Computed values

Calculations on TaSiGe2 (P-4m2, #115) with PET-OMat-S (machine-learned potential) (remark: doubtful: it relaxed to a cell whose proportions differ from the given one's by over 8%) yield a volume of the unit cell (Z = 1) of 93.32 Å³ and a volume per atom of 23.33 Å³.
With r2SCAN meta-GGA, we obtain for WRu3 (P-6m2, #187) a volume of the unit cell of 56.52 Å³ and a number of formula units Z of 1.
With r2SCAN meta-GGA, we obtain for IrTa2O6 (P42/mnm, #136) a volume of the unit cell of 207.7 Å³ and a number of atoms in the cell of 18.
With r2SCAN meta-GGA, we obtain for Zr5FeBi3 (P-62m, #189) a volume of the unit cell of 396.5 Å³ and a number of formula units Z of 2.
Calculations on ilmenite LiNbO3 with DFT (PBEsol) yield a volume of the unit cell (hexagonal axes) of 331.4 Å³ and a number of formula units Z of 6.
With DFT (PBEsol), we obtain for TaCo3 (R-3m, #166) a volume of the unit cell (hexagonal axes, 36 atoms) of 415.0 Å³ and a volume per atom of 11.53 Å³.
With rev-vdW-DF2, we obtain for WSSe (P3m1, #156) a volume of the unit cell of 230.9 Å³ and a number of formula units Z of 4.
With MACE-MPA-0 (machine-learned potential), we obtain for Mg2ScMoO6 (C2/m, #12) a volume of the unit cell of 230.7 Å³ and a number of atoms in the cell of 20.
With rigid-ion Morse (force field), we obtain for BaAl2ZrO6 (Imm2, #44) a volume of the unit cell of 220.7 Å³, a number of atoms in the cell of 20 and a volume per atom of 11.03 Å³.
With DFT (PBEsol), we obtain for Bi2RuScO6 (P4/mmm, #123) a volume of the unit cell (Z = 1) of 125.7 Å³.
With DFT (PBEsol), we obtain for baddeleyite-type TiO2 (P21/c) a volume of the unit cell (12 atoms) of 114.5 Å³.
Calculations on NiAs-type NiBi (P63/mmc) with DFT (PBEsol) yield a volume of the unit cell of 75.48 Å³ and a number of atoms in the cell of 4.
Calculations on AgCuAl (F-43m) with rev-vdW-DF2 yield a volume of the unit cell (Z = 4) of 208.0 Å³.
Calculations on Cs2Li2SeS (Pmma, #51) with HSEsol yield a volume of the unit cell of 318.5 Å³ and a number of atoms in the cell of 12.
With DFT (PBE), we obtain for Rb2Pd (Fm-3m, #225) a volume of the unit cell of 556.2 Å³, a number of formula units Z of 4 and a volume per atom of 46.35 Å³.
Calculations on cubic CsPbBr3 (Pm-3m, #221) with DFT-LDA yield a volume of the unit cell (5 atoms) of 193.7 Å³.
With DFT (PBEsol), we obtain for Mg3BeSeTe3 (Pmm2, #25) a volume of the unit cell of 227.8 Å³ and a number of atoms in the cell of 8.
Calculations on Ca2In2As2Te (P63/mmc, #194) with r2SCAN+rVV10 yield a volume of the unit cell (Z = 2) of 390.5 Å³.
With MACE-MPA-0 (machine-learned potential), we obtain for Mg4IrRhGe2 (P-6m2, #187) a volume of the unit cell of 140.8 Å³ and a number of formula units Z of 1.
Calculations on Rb4Ge(P2S6)2 (C2/c) with PBE+D3 yield a volume of the unit cell of 2249 Å³ and a number of formula units Z of 4.
With r2SCAN+rVV10, we obtain for TlAgTe (Pnma, #62) a volume of the unit cell (Z = 4) of 333.5 Å³.
With r2SCAN meta-GGA, we obtain for RuRh2Al3 (P4/mmm) a volume of the unit cell (6 atoms) of 79.22 Å³.
Calculations on Sc2In2S (R-3m, #166) with r2SCAN meta-GGA yield a volume of the unit cell (hexagonal axes) of 338.7 Å³ and a number of formula units Z of 3.
With r2SCAN meta-GGA, we obtain for La3Pd4Pb4 (Immm, #71) a volume of the unit cell of 563.0 Å³ and a number of atoms in the cell of 22.
With DFT (PBE), we obtain for B2 CoAl a volume of the unit cell (Z = 1) of 23.19 Å³.
Calculations on BaAg2Au2 (I4/mmm, #139) with r2SCAN meta-GGA yield a volume of the unit cell (10 atoms) of 242.3 Å³ and a volume per atom of 24.23 Å³.
With PET-OMAD-S (machine-learned potential), we obtain for NbWMoC3 (Cm, #8) a volume of the unit cell of 127.0 Å³ and a number of atoms in the cell of 12.
Calculations on CuFeCl4 (I-4, #82) with r2SCAN meta-GGA yield a volume of the unit cell of 302.0 Å³ and a number of atoms in the cell of 12.
With r2SCAN meta-GGA, we obtain for K2CdSnO4 (I-4) a volume of the unit cell of 288.3 Å³, a number of atoms in the cell of 16 and a volume per atom of 18.02 Å³.
With PET-OMAD-S (machine-learned potential), we obtain for HfO2 (Pbcn) a volume of the unit cell (12 atoms) of 144.3 Å³.
With PBE+D3(BJ), we obtain for AlP3N4 (Pmm2) a volume of the unit cell (Z = 1) of 90.70 Å³.
With r2SCAN meta-GGA, we obtain for A15 Nb3Si a volume of the unit cell of 132.2 Å³ and a number of formula units Z of 2.